crystal & symmetry & method & result \\
\hline
NaLi2F3 & P-62m & r2SCAN, of the electrons alone, at long wavelengths & birefringence 0.013; refractive index 1.319 \\
Li4WO5 & P-1 & HSE06, of the electrons alone, at long wavelengths & birefringence 0.084; refractive index 1.876 \\
RbLiSn2Te3 & R3m & r2SCAN, of the electrons alone, at long wavelengths & birefringence 1.139; refractive index 3.488 \\
Ca(ClO2)2 & Ccce & r2SCAN, of the electrons alone & birefringence 0.090; refractive index 1.750 \\
3R-ZrCl2 & - & r2SCAN, of the electrons alone, at long wavelengths & birefringence 1.448; refractive index 2.974 \\
LuWN3 & Pna2_1 & r2SCAN, of the electrons alone, at long wavelengths & birefringence 0.178; refractive index 3.408 \\
RbTlI4 & I4mm & r2SCAN, of the electrons alone, at long wavelengths & birefringence 1.049 \\
BaSb2O6 & P-31m & r2SCAN, of the electrons alone & birefringence 0.130; refractive index 1.802 \\